Calculated properties

Calculations on Ba3LaCrO6 (R-3c) with PBE+U (remark: another spin order may be lower) yield a net magnetic moment of 3.00 μB per formula unit. With DFT-r2SCAN, we obtain for Fe4Ge5Mn6Si (Amm2, No. 38) a magnetic moment of 28.69 μB per formula unit. With DFT-r2SCAN, we obtain for AuCaCoPt4Sn (P4/mmm, No. 123) a total magnetic moment of 0.00 μB per formula unit. Calculations on Sr2NiSi3 (P6/mmm) with DFT-r2SCAN yield a total spin moment per formula unit of 0.00 μB.